Computed values

LDA predicts that TlCl (space group Cmcm) has a unit cell volume of 220.3 Å³, a number of formula units Z of 4 and a volume per atom of 27.53 Å³.
r2SCAN+D3(BJ)-ATM gives SrAl2Ge2O8 (space group P-3) a unit-cell volume (Z = 1) of 188.6 Å³ and a volume per atom of 14.51 Å³.
r²SCAN predicts that FeAlSi (space group I4mm) has a unit cell volume (6 atoms) of 72.42 Å³.
r²SCAN predicts that HfAuAg (space group I4mm) has a cell volume (Z = 2) of 110.0 Å³ and a volume per atom of 18.33 Å³.
PBEsol predicts that In4NPAs2 (space group R3m) has a unit cell volume (hexagonal axes, 24 atoms) of 577.9 Å³.
PBEsol gives Sr4SnS5 (space group R-3m) a unit cell volume (hexagonal axes, 30 atoms) of 785.5 Å³ and a volume per atom of 26.18 Å³.
PBEsol predicts that SrAs2O6 (space group P-31m) has a unit cell volume (9 atoms) of 113.3 Å³.
r²SCAN gives Cs2AgAlC6 (space group Cm) a cell volume of 526.2 Å³, a number of formula units Z of 2 and a volume per atom of 26.31 Å³.
PBE gives Cs3BP2 (space group C2/c) a unit cell volume (24 atoms) of 955.4 Å³.
PBE predicts that IrPtSi4 (space group P4/mmm) has a conventional cell volume of 95.59 Å³, a number of atoms in the cell of 6 and a volume per atom of 15.93 Å³.
HSE06 predicts that Mn2Hf2CSi2 (space group I4/mmm) (remark: doubtful) has a cell volume V of 212.7 Å³, a number of formula units Z of 2 and a volume per atom of 15.19 Å³.
HSE06 predicts that V5Pd (space group Cmmm) has a conventional cell volume of 159.0 Å³, a number of formula units Z of 2 and a volume per atom of 13.25 Å³.
PBEsol gives CuIn4 (space group Pm-3m) a conventional cell volume of 126.9 Å³ and a number of atoms in the cell of 5.
r²SCAN gives LaInB12 (space group Fm-3m) a conventional cell volume (56 atoms) of 592.5 Å³ and a volume per atom of 10.58 Å³.
PBE predicts that CaMgH4 (space group I41md) has a cell volume (Z = 4) of 302.3 Å³ and a volume per atom of 12.60 Å³.
rVV10 predicts that MnAsSe4 (space group C2/m) has a cell volume (12 atoms) of 273.7 Å³.
r²SCAN predicts that HoAlTeO6 (space group P-31c) has a unit cell volume (Z = 2) of 211.1 Å³ and a volume per atom of 11.73 Å³.
HSE06+D3 predicts that KMg2SbTe (space group Pnma) has a cell volume V of 600.0 Å³ and a number of atoms in the cell of 20.
r2SCAN0 predicts that Mg2Cd2SeTe3 (space group Amm2) has a conventional cell volume of 514.4 Å³, a number of formula units Z of 2 and a volume per atom of 32.15 Å³.
PBEsol predicts that YNi2Ga2C (space group P4/mmm) has a volume of the conventional unit cell of 80.60 Å³, a number of atoms in the cell of 6 and a volume per atom of 13.43 Å³.
PBEsol gives Bi2O3 (space group P-421c) a cell volume (Z = 4) of 335.1 Å³.
r²SCAN predicts that triclinic NiV2O6 has a cell volume V of 289.2 Å³, a number of formula units Z of 3 and a volume per atom of 10.71 Å³.
sX-LDA predicts that Bi4Sb2S3 (space group P-3m1) has a unit cell volume (Z = 1) of 247.7 Å³.
PET-OMat-S (machine-learned potential) predicts that β-SrSi2 (space group I41/amd) has a unit-cell volume of 276.5 Å³ and a number of atoms in the cell of 12.
HSE06 predicts that TaNi2Ag (space group P4/mmm) has a conventional cell volume of 57.52 Å³ and a number of atoms in the cell of 4.
r²SCAN predicts that TaAlSi (space group P3112) has a unit cell volume of 138.7 Å³ and a number of atoms in the cell of 9.
PBEsol gives La2RuLi3 (space group R-3m) a volume of the unit cell (hexagonal axes, 18 atoms) of 366.6 Å³.
PET-OMAD-S (machine-learned potential) predicts that Cu2Ga2SSe3 (space group C2) has a cell volume of 329.9 Å³ and a number of formula units Z of 2.
GFN1-xTB (tight binding) gives Ga3AlPBiAs2 (space group Pm) a cell volume (Z = 1) of 209.0 Å³ and a volume per atom of 26.13 Å³.
r2SCAN+rVV10 gives KBaBi (space group Pnma) a cell volume V of 505.3 Å³ and a number of atoms in the cell of 12.
r²SCAN predicts that RuAsP (space group Pmn21) has a conventional cell volume (6 atoms) of 94.14 Å³.
PBEsol gives Ti2GeO6 (space group C2) a unit cell volume (18 atoms) of 300.7 Å³.